First-principles data

* monoclinic GdS₂ in #14: HSE06 free path beyond which half of the heat is carried at 300 K by the Boltzmann equation in HSE06 19.2 nm, share of the heat-carrying phonons' scattering that is by four-phonon collisions at 300 K by the Boltzmann equation in HSE06 5.3 %